DFT results

DFT (PBE) predicts that TiSe (P63/mmc) has a cell volume (Z = 2) of 69.10 Å³ and a volume per atom of 17.27 Å³.
r2SCAN+rVV10 gives cubic CdK₆Br₈ (Fm3̄m) a cell volume (Z = 4) of 2171 Å³.
r2SCAN+rVV10 gives monoclinic CoPdNiCs₂S₄ (C2/m) a cell volume (Z = 2) of 440.6 Å³.
revPBE+D3(BJ) gives rhombohedral NaRbO₈I₂ (R3̄m) a cell volume (hexagonal axes, 36 atoms) of 652.9 Å³.